First-principles data

Q: What does r2SCAN with HSE06 band edges give for the titanium vacancy (VTi) in Ba3SrTi4O12 (I4mm, #107) (remark: further charges may be stable; By its imaginary polar vibration the perfect crystal would distort at 0 K, and these numbers are for the undistorted form)?
A: The zero-phonon line (ZPL) for electron capture at q = +1 is 2.29 eV, the reorganization energy for electron capture by the q = +1 defect is 1.15 eV, the average phonon energy for electron capture in charge state +1 is 94 meV, the lower bound on the Huang–Rhys factor S for electron capture in charge state +1 is 12.2, the classical electron capture barrier ΔEb (initial charge +1) is 0.29 eV and the emission peak energy for radiative electron capture in charge state +1 is 1.15 eV.

Q: What does r²SCAN give for a VN/c-BN(110) Schottky contact?
A: The specific interface energy γi is 3.03 J/m².

Q: What does r2SCAN+rVV10 with HSE06 band edges give for a R32 Ni3S2(01-12) contact to R-3m SrZrN2(10-14), coincidence cell 2 (remark: this method failed a lab check: a barrier's change between two metals on one substrate)?
A: The Schottky barrier height for electrons is 0.200 eV and the Schottky barrier height for holes is 0.947 eV.

Q: What does r²SCAN give for a γ-brass Au5Zn8(1 1 0) slab (AuZn-terminated, with Au2Zn2 beneath)?
A: The scalar surface stress ½ Tr f (positive if tensile) is 1.7 N/m.

Task: estimate the HSE result for Ti2Ge (Fmmm, #69).
Answer: calculated electronic band gap 0.00 eV

Task: estimate the r²SCAN result for LiP5 (Pna2_1, #33).
Answer: Pugh's ductility index (B/G) 1.50, longitudinal acoustic velocity 5.69 km/s, speed of sound (transverse waves) 3.38 km/s, average elastic wave velocity vm 3.74 km/s, Debye temperature TD 416 K and minimum lattice contribution to the thermal conductivity 0.96 W m⁻¹ K⁻¹

Q: What does r²SCAN give for BaAuAl6 (P4/mmm, #123)?
A: The dNN(Au–Al) is 2.65 angstrom, the smallest aluminum–aluminum separation d_min is 2.66 angstrom and the dNN(Ba–Al) is 3.42 angstrom.

Q: What does r²SCAN give for Ru2GeSi (P4/mmm, #123)?
A: The plasma frequency ωp is 6.23 eV, the Fermi velocity vF (rms) is 11.5 ×10⁵ m/s, the λ × ρ0 is 15.0 ×10⁻¹⁶ Ω m², the plasma frequency along the direction where it is lowest is 6.21 eV, the maximum Drude plasma frequency is 6.25 eV and the resistivity × MFP along the best axis is 14.9 ×10⁻¹⁶ Ω m².

Q: What does r²SCAN give for CaZn3SeTe3 (R3m, #160) (ε_biax = -1.6% in the (0001) plane)?
A: The lowest ω_opt(Γ) (< 0 if imaginary) is 18.79 1/cm, the orientationally averaged electronic relative permittivity εr,∞ is 6.535 and the n_avg (long-wavelength limit, mean over directions) is 2.557.

Q: What does r²SCAN give for KNiScS3 (P2_1/m, #11)?
A: The density of states effective mass for electrons is 4.7 mₑ, the effective density of states in the conduction band at 300 K is 2.6e+20 per cm³, the energy separation to the next conduction band of the same spin is 0.21 eV, the hole effective mass is 1.8 mₑ, the density-of-states mass md* for holes is 3.6 mₑ and the effective density of states in the valence band at 300 K is 1.7e+20 per cm³.

Q: What does r²SCAN give for MgGaSn2 (P4/mmm)?
A: The plasma frequency ωp is 9.34 eV, the Fermi velocity vF (rms) is 14.0 ×10⁵ m/s, the λ × ρ0 is 8.22 ×10⁻¹⁶ Ω m², the plasma frequency along the direction where it is lowest is 8.47 eV, the maximum Drude plasma frequency is 9.75 eV and the resistivity × MFP along the best axis is 7.69 ×10⁻¹⁶ Ω m².

Q: What does r2SCAN+rVV10 give for Pnnm RuP2(010) with a P6_3/m LaBr3(10-10) overlayer?
A: The work of separation W_sep is 0.28 J/m², the minimum atom–atom distance between film and substrate is 2.79 angstrom and the interfacial dipole energy is 0.08 eV.

Task: estimate the r²SCAN result for BaZrP2 (R-3m, #166).
Answer: theoretical density 4.822 g/cm3, mean nearest-neighbour (NN) spacing 2.830 angstrom, cell parameter a 3.993 angstrom, c 21.74 angstrom and average distance from the Zr site to its 6 nearest neighbors 2.712 angstrom

Task: estimate the r²SCAN result for MgGa5Al (P4/mmm, #123).
Answer: number of electrons in occupied 4s states per Ga atom 1.2, occupied Ga 4s band center relative to the Fermi level -5.81 eV, number of electrons in occupied 4p states per Ga atom 2.1, occupied Ga 4p band center relative to the Fermi level -3.82 eV, number of electrons in occupied 3p states per Al atom 1.9 and occupied Al 3p band center relative to the Fermi level -4.54 eV

Q: What does r2SCAN+rVV10 give for Na3ErBr6 (C2)?
A: The effective mass of electrons is 1.60 mₑ.

Task: estimate the r²SCAN result for Zr2RhIrGe2 (Pmc21).
Answer: DOS(EF) (with SOC) 0.60 per eV per atom